Calculated properties

Calculations on uranium arsenide (U3As4) (R-3m) with DFT-PBE yield a magnetic moment per formula unit of 0.00 μB.
Calculations on C15 PuPt2 with hybrid DFT (HSE06) yield a magnetic moment per formula unit of 5.18 μB.
Calculations on CeAc4N5 (I4) with DFT (r2SCAN) yield a magnetic moment per formula unit of 0.00 μB.
Calculations on silver iron oxide (AgFe11O17) (Cm) with DFT (r2SCAN) (remark: another spin order may be lower) yield a magnetic moment per formula unit of 5.02 μB.
Calculations on molybdenum oxide (MoO3) (Cmcm) with DFT (r2SCAN) yield a magnetic moment per formula unit of 0.00 μB.
Calculations on radium palladium oxide (Ra9Pd6O2) (R-3) with DFT (r2SCAN) yield a magnetic moment per formula unit of 0.00 μB.
Calculations on cerium indium germanide (Ce2In3Ge3) (Pmmm) with DFT (r2SCAN) yield a magnetic moment per formula unit of 0.00 μB.
Calculations on PtAuGa4 intermetallic (P4/mmm) with DFT (r2SCAN) yield a magnetic moment per formula unit of 0.00 μB.